r2SCAN+rVV10 gives MoZr<sub>2</sub>O<sub>6</sub> (space group C2/m) (remark: other calculations of this phase find no net moment) a total spin moment of 2.00 μB/formula unit.
r2SCAN+rVV10 predicts that ZnCd<sub>2</sub>SrSe<sub>4</sub> (space group I-4) has a magnetic moment per formula unit of 0.00 μB.
r2SCAN+rVV10 predicts that MgCrN2 (space group I-42d) has a magnetic moment of 2.0 μB/formula unit.
DFT (PBE) predicts that CuCoNi2 (space group P-6m2) (remark: another spin order may be lower) has a magnetic moment of 2.79 μB per formula unit.
hybrid DFT (HSE06) predicts that Mn2SSe (space group P3m1) (remark: not the ground state) has a net magnetic moment of 10.00 μB per formula unit.
r2SCAN+rVV10 gives MnP<sub>2</sub>S<sub>6</sub> (space group R3) a magnetic moment of 3.00 μB/formula unit.
r2SCAN+rVV10 predicts that C<sub>4</sub>H<sub>2</sub>O<sub>3</sub> (space group P2<sub>1</sub>2<sub>1</sub>2<sub>1</sub>) has a total magnetic moment of 0.00 μB per formula unit.
DFT (r2SCAN) predicts that Al<sub>2</sub>RuCo (space group P4/mmm) (remark: the magnetic order is undecided) has a net magnetic moment of 0.00 μB per formula unit.
DFT (r2SCAN) gives NaB<sub>2</sub>H<sub>7</sub> (space group P2<sub>1</sub>2<sub>1</sub>2) a total magnetic moment per formula unit of 0.00 μB.
DFT (r2SCAN) gives U<sub>2</sub>SiAs (space group Cmcm) a magnetic moment per formula unit of 0.00 μB.
DFT (r2SCAN) predicts that Ti5NiN (space group P4/mmm) has a total spin moment of 1.90 μB/formula unit.
r2SCAN+rVV10 gives K3Hg(NO2)4(NO3) (space group Pnma) a magnetic moment of 0.00 μB per formula unit.
DFT (r2SCAN) predicts that AlZnCu (space group P-3m1) has a total spin moment of 0.00 μB per formula unit.
vdW-DF-cx gives CoMnB<sub>8</sub> (space group P2/m) a net moment of 0.62 μB/formula unit.
DFT (r2SCAN) predicts that Ti<sub>3</sub>ZrN<sub>3</sub> (space group C2/m) has a magnetic moment per formula unit of 0.00 μB.
DFT (LDA) gives VPt<sub>2</sub>S<sub>6</sub> (space group C2/m) (remark: another spin order may be lower) a net moment of 1.02 μB/formula unit.